Simulation summary

vdW-DF2 gives ThNa<sub>2</sub>Br<sub>6</sub> (#162) a ΔH<sub>f</sub> of -2.03 eV atom⁻¹.

r²SCAN gives Ga<sub>2</sub>Cu<sub>3</sub>Ti<sub>3</sub> (#47) a ΔH<sub>f</sub> of -0.25 eV atom⁻¹.

AM05 predicts that CrW<sub>3</sub> (#225) has a ΔH<sub>f</sub> of 0.06 eV atom⁻¹.

PBEsol predicts that ZrMgK<sub>2</sub>S<sub>4</sub> (#10) has a ΔH<sub>f</sub> of -1.51 eV atom⁻¹.

r²SCAN gives WB<sub>6</sub>O<sub>12</sub> (#148) a ΔH<sub>f</sub> of -2.42 eV atom⁻¹.

HSE06 gives In<sub>2</sub>AuIr (#47) (remark: doubtful: it includes the strain energy of another functional's geometry) a ΔH<sub>f</sub> of -0.14 eV atom⁻¹.

r2SCAN+rVV10 gives LaTlRb2Br6 (P21/c) a ΔH<sub>f</sub> of -1.89 eV atom⁻¹.

r²SCAN gives Ir<sub>6</sub>RhFe (#123) a ΔH<sub>f</sub> of -0.05 eV atom⁻¹.

HSE06 predicts that MgZr2Zn (P4mm) has a ΔH<sub>f</sub> of -0.11 eV atom⁻¹.

r²SCAN predicts that Cr<sub>7</sub>C<sub>5</sub> (#12) has a ΔH<sub>f</sub> of 0.06 eV atom⁻¹.

LDA predicts that Cu<sub>3</sub>Pt<sub>5</sub> (#65) (remark: doubtful: it includes the strain energy of another functional's geometry) has a ΔH<sub>f</sub> of -0.09 eV atom⁻¹.

PBEsol predicts that PtW (#129) has a ΔH<sub>f</sub> of -0.21 eV atom⁻¹.

r²SCAN gives GaCo<sub>5</sub> (#12) a ΔH<sub>f</sub> of -0.01 eV atom⁻¹.

PBEsol gives Hf<sub>2</sub>ScO<sub>6</sub> (#189) a ΔH<sub>f</sub> of -3.15 eV atom⁻¹.

r²SCAN gives Cs3AgMgSe2I2 (I-4m2) a ΔH<sub>f</sub> of -1.41 eV atom⁻¹.

r²SCAN gives Sr<sub>2</sub>KF<sub>6</sub> (#71) a ΔH<sub>f</sub> of -3.46 eV atom⁻¹.